Formula & Symmetry & Theory & Result \\
\hline
CrV$_2$Si$_6$ & C222 & BEEF-vdW & unit cell volume 223.0 Å³; number of formula units Z 2 \\
Be$_2$MgSe$_3$ & Cmc2$_1$ & r²SCAN+rVV10 & unit cell volume (24 atoms) 472.6 Å³; volume per atom 19.69 Å³ \\